compound, space group, expt., theory, remark, result
Sr2YCu2MnO7, Ima2, -, r2SCAN+U, -, energy above hull 63 meV/atom; density 5.51 g/cm³
Hg2Ta2F11, C2/c, -, r2SCAN, -, energy above hull 0.0 meV/atom; cohesive energy 4.77 eV/atom; density 6.39 g/cm³; formation energy with spin-orbit coupling -2.998 eV/atom
Ba2AcNbO6, R-3, -, r2SCAN, -, energy above hull 15 meV/atom; cohesive energy 6.35 eV/atom; density 6.83 g/cm³; formation energy with spin-orbit coupling -3.245 eV/atom
Zn3PAt3, Pm, -, r2SCAN+rVV10, -, energy above hull 4 meV/atom; density 6.55 g/cm³; formation energy with spin-orbit coupling -0.311 eV/atom
AmSb3O9, Cmcm, -, r2SCAN, -, energy above hull 0.0 meV/atom; cohesive energy 4.60 eV/atom; density 7.40 g/cm³; formation energy with spin-orbit coupling -1.864 eV/atom
La2Tc2O7, Fd-3m, -, r2SCAN, -, energy above hull 0.0 meV/atom; cohesive energy 6.34 eV/atom; density 6.62 g/cm³
NaAc3Mn2O9, P-3m1, -, r2SCAN+U, -, energy above hull 0.0 meV/atom; density 8.55 g/cm³; formation energy with spin-orbit coupling -2.939 eV/atom
monoclinic Rb2KYF6, -, -, r2SCAN, -, energy above hull 5 meV/atom; cohesive energy 4.75 eV/atom; density 3.47 g/cm³
NdTeO3Br, P4/nmm, -, r2SCAN+rVV10, 4f levels left out, energy above hull 102 meV/atom; density 6.66 g/cm³; formation energy with spin-orbit coupling -2.114 eV/atom
Cu2GeSe3, Cc, Cu2GeSe3 (tetragonal): density = 5.57 g/cm³ (directly measured), r2SCAN, -, energy above hull 12 meV/atom; cohesive energy 3.50 eV/atom; density 5.61 g/cm³
C6H8Cl4N4Pt, C2/c, -, r2SCAN+rVV10, -, energy above hull 187 meV/atom; cohesive energy 4.43 eV/atom; density 2.70 g/cm³; formation energy with spin-orbit coupling -0.283 eV/atom
Fr6NiSi2O8, P-1, -, r2SCAN+U, -, energy above hull 12 meV/atom; density 6.77 g/cm³; formation energy with spin-orbit coupling -2.149 eV/atom
FeGeSbO6, P4_2nm, -, r2SCAN+U, -, energy above hull 8 meV/atom; density 6.10 g/cm³; formation energy with spin-orbit coupling -1.755 eV/atom
RbHo(SO4)2, P-3, -, r2SCAN, 4f levels left out, energy above hull 19 meV/atom; density 3.74 g/cm³
MoO(P2O7), Pnma, -, r2SCAN, -, energy above hull 22 meV/atom; cohesive energy 5.35 eV/atom; density 3.44 g/cm³
AgP15, P-1, -, r2SCAN+rVV10, -, energy above hull 6 meV/atom; cohesive energy 3.53 eV/atom; density 2.93 g/cm³
Pb3O5, Cmce, -, r2SCAN, -, energy above hull 53 meV/atom; cohesive energy 3.83 eV/atom; density 9.55 g/cm³; formation energy with spin-orbit coupling -0.896 eV/atom
In4SnSe7, Pmn2_1, -, r2SCAN+rVV10, -, energy above hull 32 meV/atom; cohesive energy 3.36 eV/atom; density 5.12 g/cm³; formation energy with spin-orbit coupling -0.607 eV/atom
Na2MgNiF6, P2_1/c, -, r2SCAN+U, -, energy above hull 3 meV/atom; density 3.60 g/cm³
CsAgBaBr4, P21/m, -, r2SCAN+rVV10, -, energy above hull 38 meV/atom; cohesive energy 3.50 eV/atom; density 4.64 g/cm³
C16H15NO4S, P-1, -, r2SCAN+rVV10, -, energy above hull 233 meV/atom; cohesive energy 5.00 eV/atom; density 1.51 g/cm³
SrC2O4·H2O, P-1, -, r2SCAN, -, energy above hull 56 meV/atom; cohesive energy 5.28 eV/atom; density 2.62 g/cm³
Lu3AgO6, P-1, -, r2SCAN, -, energy above hull 0.0 meV/atom; cohesive energy 6.22 eV/atom; density 9.47 g/cm³
FrK2Br3, P-3m1, -, r2SCAN+rVV10, -, energy above hull 29 meV/atom; density 3.80 g/cm³; formation energy with spin-orbit coupling -1.953 eV/atom
Rb2NaAsBr6, P2_1/c, -, r2SCAN+rVV10, -, energy above hull 28 meV/atom; cohesive energy 2.83 eV/atom; density 3.90 g/cm³
(NH4)2SeBr6, Fm-3m, density = 3.326 g/cm³ (298 K), r2SCAN+rVV10, -, energy above hull 0.0 meV/atom; cohesive energy 2.83 eV/atom; density 3.51 g/cm³
PbMgMn2Cl8, P2/m, -, r2SCAN+U+rVV10, -, energy above hull 55 meV/atom; density 3.58 g/cm³; formation energy with spin-orbit coupling -1.622 eV/atom
RbTiSe2S, P-1, -, r2SCAN+rVV10, -, energy above hull 14 meV/atom; cohesive energy 4.19 eV/atom; density 3.91 g/cm³
Cs2AcPuO6, Fm-3m, -, r2SCAN+U, -, energy above hull 9 meV/atom; density 7.44 g/cm³
KTlI2, R-3m, -, r2SCAN+rVV10, -, energy above hull 15 meV/atom; cohesive energy 2.74 eV/atom; density 4.84 g/cm³; formation energy with spin-orbit coupling -1.143 eV/atom
MnCr2GeS6, R3, -, r2SCAN, -, energy above hull 118 meV/atom; cohesive energy 3.96 eV/atom; density 3.97 g/cm³
Cs3Cu2Cl5, Pnma, -, r2SCAN+rVV10, -, energy above hull 9 meV/atom; cohesive energy 3.39 eV/atom; density 3.81 g/cm³